Simulation summary

According to rMS-RPBEl, In₂B₂PSb₃ (P3m1, trigonal) has a mean atomic volume of 24.0 Å³/atom.
At the r2SCAN+rVV10 level, Sc₃AgO (I4/mcm, tetragonal) shows a mean atomic volume of 16.7 Å³/atom.
At the MACE-MPA-0 (machine-learned potential) level, Sc2Co4MgZn (Amm2) shows a mean atomic volume of 14.0 Å³/atom.
According to DFT-r2SCAN, ZrSiC₂ (P3m1, trigonal) has a mean atomic volume of 13.4 Å³/atom.
According to DFT-r2SCAN, YCuZnAs₂ (P3m1, trigonal) has a mean atomic volume of 19.5 Å³/atom.
According to DFT-r2SCAN, InZnRhO₄ (Imma, orthorhombic) has a mean atomic volume of 11.8 Å³/atom.
According to DFT-PBEsol, SrLaI5 (C2/c) has a mean atomic volume of 37.3 Å³/atom.
At the MACE-MPA-0 (machine-learned potential) level, Mg₂Mo₄Ni₅Rh (I4/mmm, tetragonal) shows a mean atomic volume of 13.5 Å³/atom.